{"formula": "Ta2NbIn", "sg": "P4/mmm", "xc": "r2SCAN", "ε2^inter(3 eV)": 19, "ε2^inter(5 eV)": 8.8}
{"formula": "rhombohedral bismuth selenide", "case": "H(i) defect", "xc": "r2SCAN+rVV10 with HSE06 band edges", "transition level ε(+1/0) measured from the VBM [eV]": 0.82, "transition level ε(+1/0) measured down from the CBM [eV]": 0.00}